DFT results

* K3As [P63/mmc]: HSE06 + SOC intrinsic S at 600 K -482 uV/K, intrinsic S at 900 K -313 uV/K
* monoclinic BaPd₂S₄ [#11]: r2SCAN + SOC (remark: The undoped crystal's own electrons and holes change the coefficient by 10 μV/K or more up to 10¹⁸ per cm³ at 900 K, and the second set's often at heavier doping and lower temperature too. Those values hang on the gap, and on giving electrons and holes the same relaxation time. r2SCAN usually makes a gap too narrow. HSE06 gives these bands a gap of 1.78 eV) intrinsic S at 600 K -414 uV/K, intrinsic S at 900 K -321 uV/K
* orthorhombic K₂PdSe₂ [#71]: HSE06 + SOC thermoelectric power of the undoped crystal parallel to the a axis at 900 K -585 uV/K, thermoelectric power of the undoped crystal parallel to the b axis at 900 K 21 uV/K, intrinsic Seebeck coefficient along the c axis at 900 K 259 uV/K
* tetragonal dysprosium diselenide [#129]: r2SCAN + SOC (remark: The undoped crystal's own electrons and holes change the coefficient by 10 μV/K or more up to 10²⁰ per cm³ at 300 K, up to 10²¹ at 600 K and up to 10²¹ at 900 K, and the second set's often at heavier doping and lower temperature too. Those values hang on the overlap, and on giving electrons and holes the same relaxation time. r2SCAN can close a real gap) intrinsic S at 300 K 0 uV/K, intrinsic S at 600 K 1 uV/K, intrinsic S at 900 K 1 uV/K
* BaSn2O3 [C2/c]: HSE06 + SOC Seebeck coefficient S of the undoped material in its most conductive direction at 900 K 698 uV/K, intrinsic thermopower along the second most conductive direction at 900 K -728 uV/K
* orthorhombic SrCaZnSb₂ [#36]: HSE06 + SOC intrinsic Seebeck coefficient along the c axis at 300 K 542 uV/K, intrinsic Seebeck coefficient along the c axis at 600 K 282 uV/K, intrinsic Seebeck coefficient along the c axis at 900 K 194 uV/K
* monoclinic Y₂ScIn₃Te₆ [#12]: r2SCAN + SOC (remark: The undoped crystal's own electrons and holes change the coefficient by 10 μV/K or more up to 10¹⁹ per cm³ at 300 K, up to 10¹⁹ at 600 K and up to 10²⁰ at 900 K, and the second set's often at heavier doping and lower temperature too. Those values, of which some even have their sign reversed, hang on the overlap, and on giving electrons and holes the same relaxation time. r2SCAN can close a real gap. HSE06 gives these bands no gap) thermoelectric power of the undoped crystal along its least conducting principal axis at 300 K -59 uV/K, thermoelectric power of the undoped crystal along its least conducting principal axis at 600 K -48 uV/K, thermoelectric power of the undoped crystal along its least conducting principal axis at 900 K -35 uV/K
* ErH3 [P-3c1]: r2SCAN + SOC (remark: The undoped crystal's own electrons and holes change the coefficient by 10 μV/K or more up to 10¹⁹ per cm³ at 300 K, up to 10²⁰ at 600 K and up to 10²⁰ at 900 K, and the second set's often at heavier doping and lower temperature too. Those values hang on the gap, and on giving electrons and holes the same relaxation time. r2SCAN can close a real gap. In the DFT code and without spin-orbit coupling, HSE06 gives these bands a gap of 0.15 eV) thermoelectric power of the undoped crystal parallel to the a axis at 300 K 1 uV/K, thermoelectric power of the undoped crystal parallel to the a axis at 600 K 2 uV/K, thermoelectric power of the undoped crystal parallel to the a axis at 900 K 3 uV/K, intrinsic Seebeck coefficient along the c axis at 300 K 16 uV/K, intrinsic Seebeck coefficient along the c axis at 600 K 22 uV/K, intrinsic Seebeck coefficient along the c axis at 900 K 24 uV/K
* monoclinic FePSe [#14]: r2SCAN + SOC (remark: The undoped crystal's own electrons and holes change the coefficient by 10 μV/K or more up to 10¹⁸ per cm³ at 300 K, up to 10²⁰ at 600 K and up to 10²⁰ at 900 K, and the second set's often at heavier doping and lower temperature too. Those values, of which some even have their sign reversed, hang on the gap, and on giving electrons and holes the same relaxation time. r2SCAN usually makes a gap too narrow. HSE06 gives these bands a gap of 0.94 eV) Seebeck coefficient S of the undoped material in its most conductive direction at 300 K 158 uV/K, Seebeck coefficient S of the undoped material in its most conductive direction at 600 K 44 uV/K, Seebeck coefficient S of the undoped material in its most conductive direction at 900 K -39 uV/K, intrinsic thermopower along the second most conductive direction at 300 K -95 uV/K, intrinsic thermopower along the second most conductive direction at 600 K -50 uV/K, intrinsic thermopower along the second most conductive direction at 900 K 60 uV/K
* orthorhombic PdSnS [#29]: r2SCAN + SOC (remark: The undoped crystal's own electrons and holes change the coefficient by 10 μV/K or more up to 10¹⁹ per cm³ at 300 K, up to 10²⁰ at 600 K and up to 10²⁰ at 900 K, and the second set's often at heavier doping and lower temperature too. Those values, of which some even have their sign reversed, hang on the gap, and on giving electrons and holes the same relaxation time. r2SCAN usually makes a gap too narrow. HSE06 gives these bands a gap of 0.33 eV) intrinsic S at 300 K -156 uV/K, intrinsic S at 600 K -82 uV/K, intrinsic S at 900 K -64 uV/K